Computed values

r2SCAN+rVV10 run on cubic ScPd3(100)/perovskite PrScO3(101), coincidence cell 3 (remark: this method failed a lab check: work of separation) finished: interfacial work of separation = 2.40 J m-2
r2SCAN+rVV10 run on trigonal SrMg2N2(0001)/cubic KHgF3(100) finished: interfacial work of separation = 2.54 J m-2, minimum interfacial distance = 1.87 angstrom, interface dipole potential step ΔV = -1.28 eV
r2SCAN+rVV10 run on zircon-type ZrSiO4(100)/TiO2(110) [P4_2/mnm] finished: interfacial work of separation = 0.694 J m-2, minimum interfacial distance = 2.10 angstrom, interface dipole potential step ΔV = -0.564 eV
r2SCAN+rVV10 run on cubic Dy2O3(110)/cubic Lu2O3(110) finished: interfacial work of separation = 3.43 J m-2, minimum interfacial distance = 2.18 angstrom, interface dipole potential step ΔV = -0.601 eV
r2SCAN+rVV10 run on cubic Ge(110)/cubic TiCoSb(110) finished: interfacial work of separation = 2.90 J m-2, minimum interfacial distance = 2.32 angstrom, interface dipole potential step ΔV = 0.38 eV
r2SCAN+rVV10 run on Os(0001) deposited on YF3(001) (remark: this method failed a lab check: a work of adhesion's change between two substrates) finished: interfacial work of separation = 0.73 J m-2, work of adhesion (capped at twice the metal surface energy) = 0.73 J m-2, Young–Dupré contact angle = 143 deg
r2SCAN+rVV10 run on cubic LaAlO3(110)/ferroelectric orthorhombic ZrO2(110) finished: interfacial work of separation = 2.18 J m-2, minimum interfacial distance = 2.07 angstrom, interface dipole potential step ΔV = 1.05 eV
r2SCAN+rVV10 run on tetragonal ZnGa2S4(100)/tetragonal SrWO4(001) finished: interfacial work of separation = 0.375 J m-2, minimum interfacial distance = 1.92 angstrom, interface dipole potential step ΔV = 1.16 eV
r2SCAN+rVV10 run on WC-type MoP(10-11)/α-V2C(010) finished: interfacial work of separation = 4.27 J m-2, minimum interfacial distance = 1.92 angstrom, work function of MoP minus that of V2C = 0.978 eV
r2SCAN+rVV10 run on Pna21 BiInO3(100) on Fd-3m MgAl2O4(110) finished: interfacial work of separation = 2.59 J m-2, minimum interfacial distance = 1.82 angstrom, interface dipole potential step ΔV = -0.264 eV
r2SCAN+rVV10 run on cubic BAs(110)/orthorhombic Sr2Ta2O7(010) finished: interfacial work of separation = 0.36 J m-2, minimum interfacial distance = 3.01 angstrom, interface dipole potential step ΔV = -0.31 eV
r2SCAN+rVV10 run on rhombohedral CrBr3(0001)/trigonal SrMg2As2(0001) finished: interfacial work of separation = 0.38 J m-2, minimum interfacial distance = 2.73 angstrom, interface dipole potential step ΔV = 1.27 eV
r2SCAN+rVV10 run on hexagonal LaGa2(10-11)/orthorhombic PbZrO3(100) (remark: this method failed a lab check: work of separation) finished: interfacial work of separation = 1.29 J m-2
r2SCAN+rVV10 run on P63/mmc C(0001) on Pmc21 AlInN2(010) [wurtzite (10-10)] (remark: this method failed a lab check: work of separation) finished: interfacial work of separation = 0.458 J m-2
r2SCAN+rVV10 run on P21/c Ca3WO6(10-1) on F-43m CdTe(110) finished: interfacial work of separation = 0.53 J m-2, minimum interfacial distance = 2.21 angstrom, interface dipole potential step ΔV = -0.75 eV
r2SCAN+rVV10 run on P63mc CuI(10-10) on P63/mmc MoTe2(0001) finished: interfacial work of separation = 0.178 J m-2, minimum interfacial distance = 2.58 angstrom, interface dipole potential step ΔV = 0.294 eV
r2SCAN+rVV10 run on rhombohedral CaCN2(01-12)/orthorhombic Sb2S3(100) finished: interfacial work of separation = 0.324 J m-2, minimum interfacial distance = 2.91 angstrom, interface dipole potential step ΔV = -0.673 eV
r2SCAN+rVV10 run on Amm2 La4O4Se3(010) on P4/nbm BaAl2Te4(100) finished: interfacial work of separation = 0.474 J m-2, minimum interfacial distance = 3.14 angstrom, interface dipole potential step ΔV = -1.28 eV
r2SCAN+rVV10 run on cubic LaRu2(110)/rhombohedral Ga2O3(01-12) (remark: this method failed a lab check: work of separation) finished: interfacial work of separation = 2.26 J m-2
r2SCAN+rVV10 run on R-3m Y2C(0001) on F-43m BN(110) (remark: this method failed a lab check: work of separation) finished: interfacial work of separation = 1.94 J m-2
r2SCAN+rVV10 run on tetragonal Ba4Sb2O(101)/TiO2(101) [P4_2/mnm] finished: interfacial work of separation = 1.31 J m-2, minimum interfacial distance = 1.81 angstrom, interface dipole potential step ΔV = -2.46 eV
r2SCAN+rVV10 run on pyrochlore La2Sn2O7(100)/orthorhombic Bi2TeO6(010) finished: interfacial work of separation = 1.75 J m-2, minimum interfacial distance = 2.11 angstrom, interface dipole potential step ΔV = -0.379 eV
r2SCAN+rVV10 run on cubic SrTl(100)/cubic ZrN(100) finished: interfacial work of separation = 1.31 J m-2, minimum interfacial distance = 2.65 angstrom, work function of SrTl minus that of ZrN = 1.79 eV
r2SCAN+rVV10 run on Bi(0001) deposited on polar orthorhombic hafnia-structured HfO2(100) (remark: this method failed a lab check: a work of adhesion's change between two substrates) finished: interfacial work of separation = 0.410 J m-2, work of adhesion (capped at twice the metal surface energy) = 0.407 J m-2, Young–Dupré contact angle = 72.0 deg
r2SCAN+rVV10 run on R-3m CuAlO2(01-12) on F-43m CdS(110) finished: interfacial work of separation = 0.837 J m-2, minimum interfacial distance = 2.50 angstrom, interface dipole potential step ΔV = -0.333 eV
r2SCAN+rVV10 run on WC-type MoP(10-10)/hexagonal VP(10-10) finished: interfacial work of separation = 2.74 J m-2, minimum interfacial distance = 2.45 angstrom, work function of MoP minus that of VP = 0.47 eV
r2SCAN+rVV10 run on Rh(111) on MoN-ended MoN(11−20) (δ-MoN structure) finished: interfacial work of separation = 4.02 J m-2, work of adhesion (capped at twice the metal surface energy) = 4.02 J m-2, Young–Dupré contact angle = 59 deg, metal–substrate distance = 2.00 angstrom
r2SCAN+rVV10 run on orthorhombic CaTiO3(010)/orthorhombic ZnGeN2(010) finished: interfacial work of separation = 2.41 J m-2, minimum interfacial distance = 1.88 angstrom, interface dipole potential step ΔV = -0.203 eV
r2SCAN+rVV10 run on orthorhombic ScAlO3(110)/rhombohedral Ga2O3(0001) finished: interfacial work of separation = 2.01 J m-2, minimum interfacial distance = 1.90 angstrom, interface dipole potential step ΔV = -0.88 eV
r2SCAN+rVV10 run on CsCl-type HoHg(111)/rhombohedral NiTiO3(0001) (remark: this method failed a lab check: work of separation) finished: interfacial work of separation = 3.79 J m-2
r2SCAN+rVV10 run on orthorhombic SiSe2(110)/tetragonal Cu2CdSnS4(001) finished: interfacial work of separation = 0.24 J m-2, minimum interfacial distance = 2.74 angstrom, interface dipole potential step ΔV = -0.88 eV
r2SCAN+rVV10 run on cubic GaP(111)B/4H-CdBr2(0001) [4H polytype] finished: interfacial work of separation = 0.239 J m-2, minimum interfacial distance = 2.68 angstrom, interface dipole potential step ΔV = 0.759 eV